Computed values

crystal, space group, theory, result
CrMgO6Y2, "P-1, no. 2", r2SCAN+U, elastic constant (C45) 7.1 GPa; elastic constant (C46) -6.2 GPa; elastic constant (C56) 2.3 GPa
BiKSr, "Pnma, no. 62", r2SCAN+rVV10, elastic constant (C11) 20.3 GPa; elastic constant (C12) 13.4 GPa; elastic constant (C13) 14.0 GPa; elastic constant (C22) 37.3 GPa; elastic constant (C23) 20.9 GPa; elastic constant (C33) 38.1 GPa
Ta3Ru2Rh, P4/mmm, DFT-r2SCAN, elastic constant (C11) 402 GPa; elastic constant (C12) 185 GPa; elastic constant (C13) 191 GPa; elastic constant (C33) 403 GPa; elastic constant (C44) 77.7 GPa; elastic constant (C66) 66.1 GPa
C21H44LiN3Si2, P1, r2SCAN+rVV10, elastic constant (C44) 3.9 GPa; elastic constant (C55) 5.7 GPa; elastic constant (C66) 5.6 GPa; elastic constant (C14) -0.5 GPa; elastic constant (C15) 0.2 GPa; elastic constant (C16) 0.4 GPa
Ag2KPS3Se, "Cm, no. 8", DFT-r2SCAN, elastic constant (C46) -1.3 GPa
CLa3Tl, "Pm-3m, no. 221", DFT-r2SCAN, elastic constant (C11) 114 GPa; elastic constant (C12) 31.7 GPa; elastic constant (C44) 38.0 GPa
Li7Pb2, "P-3m1, no. 164", DFT-r2SCAN, elastic constant (C11) 64.4 GPa; elastic constant (C12) 15.3 GPa; elastic constant (C13) 1.5 GPa; elastic constant (C33) 67.7 GPa; elastic constant (C44) 16.1 GPa; elastic constant (C14) -8.6 GPa
Co2RuGa3, P4/mmm, DFT-r2SCAN, elastic constant (C11) 279 GPa; elastic constant (C12) 117 GPa; elastic constant (C13) 134 GPa; elastic constant (C33) 307 GPa; elastic constant (C44) 114 GPa; elastic constant (C66) 121 GPa